Ti₆C₃N₂ in C2/m was studied in PET-OMAD-S (machine-learned potential), where its unit cell volume (Z = 2) equals 231.7 Å³ and its volume per atom equals 10.53 Å³.
Within AM05, WMnP₂ in P6₃/mmc is found to have a cell volume of 104.4 Å³ and a number of atoms in the cell of 8.
Within DFT (PBEsol), CuPdSrAsSb in P4/nmm is found to have a unit-cell volume (10 atoms) of 205.1 Å³.
BiY₄Sb₃ in Pm3̄m was studied in MACE-MPA-0 (machine-learned potential), where its unit cell volume (Z = 1) equals 244.3 Å³ and its volume per atom equals 30.54 Å³.
Within revPBE+D3, NaAsS₂ in P2₁/c is found to have a unit cell volume (16 atoms) of 339.2 Å³.
Na2HgSiSe4 in I-42m was studied in DFT (PBEsol), where its unit cell volume equals 445.0 Å³ and its number of atoms in the cell equals 16.
Within rev-vdW-DF2, MoS₂ in P2₁/m is found to have a cell volume of 217.1 Å³ and a number of atoms in the cell of 12.
Within r2SCAN meta-GGA, BiSnAu₂In in C2/m is found to have a volume of the conventional unit cell of 506.5 Å³ and a number of formula units Z of 4.
Within r2SCAN meta-GGA, AgKCl₃ in C2/c is found to have a unit cell volume of 553.5 Å³, a number of atoms in the cell of 20 and a volume per atom of 27.67 Å³.
Within DFT (PBE), ordered In₀.₅Ga₀.₂₅Al₀.₂₅N in I4̄ is found to have a unit cell volume (16 atoms) of 214.4 Å³ and a volume per atom of 13.40 Å³.
Pb2(BO3)I in P321 was studied in r2SCAN meta-GGA, where its unit cell volume (Z = 1) equals 159.7 Å³.
Within DFT (PBEsol), Rh₂V₃ in Fmmm is found to have a volume of the unit cell (20 atoms) of 264.3 Å³.
Within SevenNet-0 (machine-learned potential), RuZrPb₂O₆ in P4/mmm is found to have a unit-cell volume (10 atoms) of 139.2 Å³.
EuGd2TlN in P4/mmm was studied in r2SCAN meta-GGA, where its volume of the conventional unit cell (Z = 1) equals 120.2 Å³.
Within rigid-ion Morse (force field), TiO₂(B) (remark: doubtful: it relaxed to a cell whose proportions differ from the given one's by over 8%) is found to have a cell volume of 294.0 Å³, a number of atoms in the cell of 24 and a volume per atom of 12.25 Å³.
Within r2SCAN meta-GGA, SnW₁₃V₃Sb in I4mm is found to have a conventional cell volume (Z = 2) of 592.9 Å³.
Pb₃S₂Br₂ in C2/m was studied in r2SCAN meta-GGA, where its unit cell volume (14 atoms) equals 466.6 Å³.
Al₄AgLa₂Si₃ in P4̄m2 was studied in r2SCAN meta-GGA, where its volume of the unit cell (Z = 1) equals 198.8 Å³ and its volume per atom equals 19.88 Å³.
Within r2SCAN meta-GGA, Th₇YC in R3m is found to have a conventional cell volume (hexagonal axes, Z = 3) of 804.9 Å³.
AlCu₅ in P6̄2m was studied in MACE-MPA-0 (machine-learned potential), where its unit-cell volume equals 73.64 Å³ and its number of formula units Z equals 1.
Within PET-OMat-S (machine-learned potential), Sc4CoCu2Ga in R-3m is found to have a unit-cell volume (hexagonal axes) of 410.7 Å³ and a number of atoms in the cell of 24.
Zr4CdC3 in R-3m was studied in r2SCAN meta-GGA, where its unit cell volume (hexagonal axes) equals 376.8 Å³, its number of formula units Z equals 3 and its volume per atom equals 15.70 Å³.
NiLu in Pnma was studied in HSEsol, where its cell volume V (Z = 4) equals 145.3 Å³.
Within r2SCAN meta-GGA, CdAg₂GeS₄ in Pna2₁ is found to have a cell volume of 737.9 Å³, a number of formula units Z of 4 and a volume per atom of 23.06 Å³.
Within EAM (force field), Ag in I4/mmm is found to have a unit cell volume (2 atoms) of 34.41 Å³.
VTaTi₂S₈ in Cmm2 was studied in DFT (PBEsol), where its conventional cell volume equals 448.1 Å³, its number of formula units Z equals 2 and its volume per atom equals 18.67 Å³.
Within r2SCAN meta-GGA, AlB2-type TiB2 in P6/mmm is found to have a volume of the conventional unit cell of 25.62 Å³ and a number of atoms in the cell of 3.
Within DFT (PBEsol), Bi₂SrO₆ in P3̄1m is found to have a conventional cell volume (Z = 1) of 144.2 Å³ and a volume per atom of 16.02 Å³.
Within r2SCAN meta-GGA, CrGaMgO₄ in Imma is found to have a cell volume of 290.1 Å³ and a number of atoms in the cell of 28.
VBi₂SbO₈ in I4̄ was studied in r2SCAN+D3(BJ), where its conventional cell volume equals 313.9 Å³ and its number of atoms in the cell equals 24.
Within vdW-DF3-opt2, B20 MnSi is found to have a volume of the conventional unit cell (Z = 4) of 91.04 Å³.
HfMoS4 in Cm was studied in DFT-LDA, where its cell volume (Z = 2) equals 217.2 Å³.